Simulation summary

rhombohedral Co3 Ni5 Sc2 in #160 by r²SCAN -> formation energy -0.24 eV per atom
monoclinic K3 S11 Ta2 in #15 by r2SCAN+rVV10 -> hole mass (at 3° from c) 14 m_e, hole mass (along b) 29 m_e, hole mass (at 3° from the normal to the bc plane) 40 m_e